BaHgIn in Imm2 | r2SCAN, with independent particles | film extinction coefficient at 365 nm 2.94 | optical constant n of the film at a wavelength of 365 nm 1.70
Na2MnO3 in C2/m | r2SCAN+U with the gap of HSE06, with independent particles | film extinction coefficient at 365 nm 0.00 | optical constant n of the film at a wavelength of 365 nm 2.54